{"compound": "Lu2O3", "space_group": "Cmcm, no. 63", "method": "DFT-r2SCAN", "unit cell volume (20 atoms) [Å³]": 252.8}
{"compound": "Hf2S3Te", "space_group": "P3m1, no. 156", "method": "r²SCAN+rVV10", "unit cell volume [Å³]": 145.6, "number of formula units Z": 1}
{"compound": "ordered CsCdCl1.5Br1.5", "space_group": "Pmm2, no. 25", "method": "PET-MAD-S 1.6+D3(BJ) (machine-learned potential)", "unit cell volume [Å³]": 308.9, "number of atoms in the cell": 10}
{"compound": "Hf4TiC2N3", "space_group": "Immm", "method": "DFT-r2SCAN", "unit cell volume (20 atoms) [Å³]": 231.9}